| Crystal | Symmetry | Theory | Density of states within about 0.2 eV of the Fermi level [states/eV per atom] |
|---|---|---|---|
| orthorhombic Mo4RhPt2Ni | Amm2 | DFT-PBEsol | 0.994 |